DFT results

HSE06 run on Ti₄Fe₅Al (P4/mmm) (remark: doubtful: it includes the strain energy of another functional's geometry) finished: formation energy = 0.00 eV per atom
r²SCAN run on Mg2TiGeO6 (R3) finished: formation energy = -2.77 eV per atom
r²SCAN run on CsNaRe₂O₈ (P3̄m1) finished: formation energy = -2.01 eV per atom
r²SCAN run on BiAuO2 (C2/m) finished: formation energy = -0.77 eV per atom
r²SCAN run on ZrRuAu₂ (P4/mmm) finished: formation energy = -0.42 eV per atom
r²SCAN run on TaVGe (Imma) finished: formation energy = -0.28 eV per atom
BLYP run on vanadium(III) oxide chloride (VOCl) (Pmmn) (remark: it relaxed far from the starting structure) finished: formation energy = -1.93 eV per atom; vs measured: formation enthalpy = -607 kJ/mol (298 K)
r²SCAN run on Hg6S2SeTe3 (P3m1) (remark: doubtful) finished: formation energy = -0.16 eV per atom